First-principles data

YPt2 on ZnO(000-1) / r2SCAN / interface energy -1.83 J/m²
NbOsSb [F4̄3m] / r2SCAN / volume 19.9 Å³/atom
ZnSe [R3m] / r2SCAN / refractive indices for light polarised (across c) 2.523 / refractive indices for light polarised (along c) 2.528; vs measured: ZnSe (F-43m): refractive index 2.43 (below the gap), refractive index 2.4 (mean value)
Nb₂Ni [I4/mcm], +2.4% biaxial strain in the (100) plane / MACE-MPA-0 (machine-learned potential) / lowest optical phonon at the zone centre (negative if imaginary) 97.54 cm⁻¹
La₃Mg₇Al₄ [C2/m] / r2SCAN / shear modulus 30.5 GPa / Young's modulus 75.6 GPa / Poisson ratio 0.24 / density 3.31 g/cm³ / hydrostatic bulk modulus 47.3 GPa / universal anisotropy index 2.2
Zr₃AlC₂ MAX phase / HSE06 + SOC / undoped conductivity over relaxation time (a, 300 K) 350 ×10¹⁸ per Ω m s / undoped conductivity over relaxation time (a, 600 K) 350 ×10¹⁸ per Ω m s / undoped conductivity over relaxation time (a, 900 K) 360 ×10¹⁸ per Ω m s
Hf₂CoNi [Amm2] / r2SCAN / sizes of spin moments (with spin-orbit coupling, Co) 0.75 μB
TiTaVCo₃Sn₂Bi [Cm] / PBEsol / energy of formation -0.27 eV/atom
PtSbAs [P2₁3], (001) surface plane, 12.4 Å film / revTPSS / surface electron affinity 4.74 eV
Rb2KWF6 [Fm-3m] / r2SCAN+U / net moment 0.30 μB/atom
KSnAs [P6₃mc] / HSE06 + SOC / undoped conductivity over relaxation time (a, 600 K) 0.00070 ×10¹⁸ per Ω m s / undoped conductivity over relaxation time (a, 900 K) 0.022 ×10¹⁸ per Ω m s / undoped conductivity over relaxation time (c, 600 K) 0.00086 ×10¹⁸ per Ω m s / undoped conductivity over relaxation time (c, 900 K) 0.029 ×10¹⁸ per Ω m s
α-GaF₃ (101̄1) with a tetragonal Pd₄Se (100) overlayer / r2SCAN+rVV10 with HSE06 band edges (remark: this method failed a lab check: a barrier's change between two metals on one substrate) / electron barrier 2.86 eV / hole barrier 4.90 eV
Ti₂MnFe₃ [P6₃/mmc], (213̄0) surface plane / r2SCAN / work function 3.84 eV
HfTiRh6 [P4/mmm], +2.4% biaxial strain in the (001) plane / PBEsol / volume 14.6 Å³/atom
Ba₄HfO₆ [R3̄c] / r2SCAN / electron density of states mass 3.3 m_e / effective density of conduction states at 300 K 1.5e+20 per cm³ / distance to the next conduction band 0.28 eV / hole mass 1.5 m_e / hole density of states mass 1.6 m_e / effective density of valence states at 300 K 5.1e+19 per cm³
Bi₂FeAlO₆ [R3] / r2SCAN+U / elastic constant (C15) -6.1 GPa
MgCoTeO₆ [P3̄1c], at 600 K / r2SCAN+U / lattice thermal conductivity 3.9 W/(m K) / isotopically pure lattice thermal conductivity 3.9 W/(m K) / lattice thermal conductivity in 100 nm grains 3.2 W/(m K) / lattice thermal diffusivity 1.1 mm²/s / isochoric heat capacity 3.57 MJ/(m³ K) / heat capacity weighted anharmonic linewidth percent of frequency 3.4
BaGaGeH [P3m1], hole-type charge carriers / r2SCAN + SOC (remark: The undoped crystal's own electrons and holes change the coefficient by 10 μV/K or more up to 10¹⁸ per cm³ at 600 K and up to 10¹⁹ at 900 K, and the second set's often at heavier doping and lower temperature too. Those values, of which some even have their sign reversed, hang on the gap, and on giving electrons and holes the same relaxation time. r2SCAN usually makes a gap too narrow. HSE06 gives these bands a gap of 0.81 eV) / Seebeck coefficient at 300 K (doping 1e+18 per cm³) 400 μV/K / Seebeck coefficient at 300 K (doping 1e+19 per cm³) 224 μV/K / Seebeck coefficient at 300 K (doping 1e+20 per cm³) 99 μV/K / Seebeck coefficient at 300 K (doping 1e+21 per cm³) 44 μV/K
BaTe₃S₆ [Cmc2₁] / r2SCAN+rVV10 shifted to the HSE06 gap / computed onset above band gap 0.39 eV / onset of direct absorption at 10 per μm 1.83 eV / direct absorption at 589 nm 19 per μm / efficiency of an ideal solar cell 0.5 μm thick by direct absorption 23.4 %
Sr2Pd3Zn [P63/mmc] / r2SCAN / plasma frequency 3.35 eV / rms Fermi velocity 4.68 ×10⁵ m/s / resistivity times mean free path 23.8 ×10⁻¹⁶ Ω m² / lowest plasma frequency 3.27 eV / highest plasma frequency 3.52 eV / resistivity times mean free path along best axis 21.3 ×10⁻¹⁶ Ω m²
Ba₄In₂O₇ [Cmcm] / r2SCAN+rVV10 / hole mass (along a) 1.8 m_e / hole mass (along c) 2.1 m_e
MgAs₂ [I4₁22], (211) surface plane, top layer a half-occupied layer of As, then MgAs, from the bulk band edges / HSE06 / surface ionization energy 5.27 eV
ErPtAl [Pnma], (001) surface plane, top layer Er, then Pt / r2SCAN / work function 3.34 eV
IrPS [P2₁3], Br at the S position (Br_S), in the growth that favours it most / r2SCAN with HSE06 band edges (remark: further charges may be stable) / formation energy with Fermi level at valence band top (charge +1) 0.67 eV / formation energy with Fermi level at valence band top (charge 0) 2.93 eV